First-principles data

PBEsol+D3(BJ) predicts that Al₃AsSb₂ (I-4m2) has a conventional cell volume (Z = 2) of 319.4 Å³. GGA-PBE predicts that Pb₂HfTiO₆ (P4/mmm) has a conventional cell volume of 135.1 Å³ and a number of formula units Z of 1. MACE-MPA-0 (machine-learned potential) predicts that In₄Ga₂AlAs₇ (C2) has a conventional cell volume (Z = 2) of 755.9 Å³ and a volume per atom of 27.00 Å³. GGA-PBEsol gives CdHgSe₂ (P3m1) a conventional cell volume (8 atoms) of 228.1 Å³. SevenNet-l3i5 (machine-learned potential) gives Hf₂Ag (Cmmm) a conventional cell volume of 245.4 Å³, a number of atoms in the cell of 12 and a volume per atom of 20.45 Å³. GGA-PBEsol gives cubic aluminium arsenide a conventional cell volume (Z = 4) of 182.8 Å³. LDA predicts that ZrPd₂Au (I4/mmm) has a conventional cell volume of 127.3 Å³ and a number of formula units Z of 2. LDA gives Sr₃OSe₂ (P-3m1) a conventional cell volume of 144.8 Å³ and a number of atoms in the cell of 6. r2SCANh gives CuCoS₂ (P2₁/m) a conventional cell volume of 128.6 Å³ and a number of atoms in the cell of 8. r²SCAN gives TaPdPt₆ (P4/mmm) a conventional cell volume of 123.0 Å³ and a number of atoms in the cell of 8. HSE06 predicts that Y₂CuZn (P4/mmm) has a conventional cell volume (4 atoms) of 88.83 Å³ and a volume per atom of 22.21 Å³. r2SCAN+U gives CrVF₆ (R-3) a conventional cell volume (hexagonal axes) of 288.0 Å³ and a number of formula units Z of 3. PET-MAD-S 1.6 (machine-learned potential) gives ZrAgAl₂ (P4/mmm) a conventional cell volume (4 atoms) of 70.38 Å³ and a volume per atom of 17.60 Å³. GGA-PBE gives CoCuAl (P3m1) a conventional cell volume of 37.45 Å³ and a number of atoms in the cell of 3. HSEsol gives Ca₂Bi₂O₅ (P2₁/m) a conventional cell volume of 298.1 Å³, a number of atoms in the cell of 18 and a volume per atom of 16.56 Å³. GGA-PBEsol gives BaNi₂B₂ (Cmcm) a conventional cell volume of 315.0 Å³ and a number of formula units Z of 4.